* Ag3Sc(AsO4)2 (C2/m), holes: HSE06 + SOC (remark: The holes are so heavy that they may hop rather than move in bands, which the calculation assumes) absolute Seebeck coefficient S(T = 600 K) at doping level N = 1e+18 cm⁻³ 789 μV/K, absolute Seebeck coefficient S(T = 600 K) at doping level N = 1e+19 cm⁻³ 591 μV/K, absolute Seebeck coefficient S(T = 600 K) at doping level N = 1e+20 cm⁻³ 392 μV/K, absolute Seebeck coefficient S(T = 600 K) at doping level N = 1e+21 cm⁻³ 189 μV/K